Simulation summary

| crystal | symmetry | functional | result |
|---|---|---|---|
| monoclinic Cd$_{2}$Sn$_{2}$SbAs$_{3}$ | C2 | r2SCAN+rVV10, harmonic | upper limit of the r2SCAN phonon spectrum 227 1/cm; harmonic vibrational entropy at 298 K from r2SCAN 327.2 J/(mol K); largest imaginary phonon frequency (r2SCAN, given as negative, 0 if none) 0 1/cm; centroid of the Sb-projected phonon DOS calculated with r2SCAN 124 1/cm; r²SCAN average force constant of antimony 135 N/m |
| monoclinic Zn$_{2}$Sn$_{2}$Sb$_{3}$As | C2 | r2SCAN+rVV10, harmonic | upper limit of the r2SCAN phonon spectrum 230 1/cm; harmonic vibrational entropy at 298 K from r2SCAN 320.0 J/(mol K); largest imaginary phonon frequency (r2SCAN, given as negative, 0 if none) 0 1/cm; r2SCAN rms vibrational amplitude of Sb per Cartesian direction at 0 K 0.0399 Å; centroid of the Sb-projected phonon DOS calculated with r2SCAN 124 1/cm; r²SCAN average force constant of antimony 136 N/m |